Simulation summary

Task: estimate the DFT (r2SCAN) result for Fe5Pd (Cmmm).
Answer: mean energy of a set of vacancies 1.73 eV

Task: estimate the r2SCAN+D3(BJ)+SOC result for a neutral Sc-on-As antisite in Sc10Sb3As3 (P-62m) (32-atom cell, from the pure elements) (remark: doubtful: it includes the strain energy of another functional's geometry).
Answer: formation energy 4.07 eV

Task: estimate the DFT (r2SCAN) result for CaS2 (I4/mcm).
Answer: bulk over shear modulus 1.59, longitudinal sound speed 6.34 km/s, transverse sound speed 3.71 km/s, mean sound speed 4.12 km/s, Debye temperature 444 K and minimum lattice thermal conductivity 1.0 W/(m K)

Task: estimate the r2SCAN with HSE06 band edges result for Pb on top of GaP(110) (remark: this method failed a lab check: a barrier's change between two contacts on one III–V crystal; this method failed a lab check: a barrier's change between two nitrides or other such compounds on Si or Ge).
Answer: electron barrier 1.45 eV and hole barrier 0.783 eV

Task: estimate the DFT (r2SCAN) result for LuB12 (lutetium dodecaboride) (Fm-3m, #225).
Answer: interband ε2 (3 eV) 9.4 and interband ε2 (5 eV) 6.4

Task: estimate the PBEsol+DMFT result for RuTiO3 (R3c, #161).
Answer: largest lasting moment of a d shell in the paramagnet 0.037 μB and largest instantaneous moment of a d shell 1.147 μB

Q: What does DFT (r2SCAN) give for aluminum incorporated on the silicon sublattice neighboring phosphorus incorporated on the silicon sublattice in zircon-type hafnium silicate?
A: The metastable transition level above valence band (0/-1) is 5.97 eV.

Q: What does DFT (r2SCAN) give for Ir2Sr2Ge (C2/c, #15)?
A: The states at the Fermi level is 0.21 per eV per atom.

Q: What does DFT (PBEsol) give for ε-bismuth oxide (-1.5% biaxial strain in the (100) plane)?
A: The lowest optical phonon at the zone centre (negative if imaginary) is 29.11 cm⁻¹, the mean electronic relative permittivity is 5.929 and the long-wavelength refractive index (mean over directions) is 2.435.
Experimentally, unstrained Bi2O3 (P21/c) has a refractive index of 2.45 (at 589 nm).

Q: What does r2SCAN+U give for AcMnO4 (I41/amd)?
A: The electron mass (in the ab plane) is 10 m_e and the electron mass (along c) is 2.1 m_e.

Q: What does r2SCAN+U+rVV10 give for CrYF6 (C2/m, #12)?
A: The electrons per atom (filled shells, Y 4d) is 0.9, the band centre from the valence band top (filled shells, Y 4d) is -4.35 eV, the electrons per atom (filled shells, Cr 3d) is 3.9, the band centre from the valence band top (filled shells, Cr 3d) is -2.02 eV, the electrons per atom (filled shells, F 2p) is 5.6 and the band centre from the valence band top (filled shells, F 2p) is -3.61 eV.

Q: What does DFT (r2SCAN) give for F on O's site next to Si on Hf's site in HfZrO4 (Pc) (an ordered alloy) (remark: some electrons of F_O–Si_Hf(-3) may be the host's own)?
A: The metastable transition level above valence band (-3/-4) is 4.73 eV.

Task: estimate the DFT (r2SCAN) result for monoclinic vaterite (calcium carbonate) (C2/c, #15).
Answer: mean Bader basin volume (Ca) 12.0 Å³, mean Bader basin volume (C) 3.0 Å³ and mean Bader basin volume (O) 15.8 Å³

Q: What does DFT (r2SCAN) give for Ga2Al2PAs3 (P3m1) (+2% uniaxial strain along [0001])?
A: The mean electron effective mass is 0.33 electron masses.

Q: What does DFT (r2SCAN) give for Pd9Mn2Sb (P4/mmm, #123)?
A: The sizes of spin moments (with spin-orbit coupling, Mn) is 4.18 μB and the net spin moment (with spin-orbit coupling) is 9.71 μB per formula unit.

Task: estimate the r2SCAN+rVV10, against HSE06's band edges result for an interstitial copper atom in In2TeS5 (P1, #1).
Answer: defect's donor level, below the conduction-band bottom 1.07 eV, defect's acceptor level, above the valence-band top 1.53 eV and defect's deepest level, from the nearer band edge 1.07 eV